Simulation summary

| Compound | Symmetry | Theory | Result |
|---|---|---|---|
| GeS8Ta4 | P63/mmc | r2SCAN+rVV10 | cell volume V (Z = 2) 514.0 Å³ |
| CuMo9NiPt | P4mm | DFT (r2SCAN) | cell volume V 177.5 Å³; number of formula units Z 1; volume per atom 14.79 Å³ |
| chalcopyrite copper aluminum diselenide | - | PET-MAD-S 1.6+D3(BJ) (machine-learned potential) | cell volume V 340.0 Å³; number of atoms in the cell 16 |
| Hf2NbO8Ti | P2 | DFT-PBEsol | cell volume V 156.1 Å³; number of atoms in the cell 12 |
| NiCoMnF6 | P-31c | r2SCAN+U | cell volume V (Z = 2) 209.3 Å³; volume per atom 11.63 Å³ |
| HfO8SnZr2 | I-4 | MACE-MPA-0 (machine-learned potential) | cell volume V 281.1 Å³; number of atoms in the cell 24 |
| C3CdKN3O3 | Pnma | r2SCAN+rVV10 | cell volume V (Z = 4) 656.5 Å³ |
| CuV | P4/mmm | DFT (r2SCAN) | cell volume V 24.49 Å³; number of atoms in the cell 2 |
| Ca2P2Sr | P-3m1 | AM05 | cell volume V 140.8 Å³; number of atoms in the cell 5; volume per atom 28.15 Å³ |
| CaMg14VO16 | P4/mmm | r2SCAN+U | cell volume V (Z = 1) 309.8 Å³; volume per atom 9.680 Å³ |
| Ga2O6Pb3 | I4/mmm | DFT (r2SCAN) | cell volume V 309.9 Å³; number of atoms in the cell 22 |
| Ge2S3Se | P1 | DFT (LDA) | cell volume V 136.2 Å³; number of formula units Z 1 |